[PBEsol] Fe3Co2Mn [P-3m1]: total magnetic moment per formula unit = 12.42 μB
[r²SCAN] Ti3VRe2O [Fd-3m, #227]: magnetic moment per formula unit = 0.00 μB
[r²SCAN] Co2PdFe [P2_1/m, #11] (remark: another spin order may be lower): magnetic moment = 6.93 μB per formula unit
[r²SCAN] YFe4As2 [Pnnm]: magnetic moment per formula unit = 10.48 μB
[r²SCAN] MnAlSi [I4mm, #107]: total magnetization = 0.00 μB per formula unit
[r²SCAN] Sr2Rh3Ge [R-3m, #166]: total magnetic moment per formula unit = 0.00 μB
[PBE+D3(BJ)] VSTe [P-3m1, #164] (remark: another spin order may be lower): total spin moment per formula unit = 0.62 μB
[r²SCAN+rVV10] SbS2 [C2/m, #12]: net magnetic moment per f.u. = 0.00 μB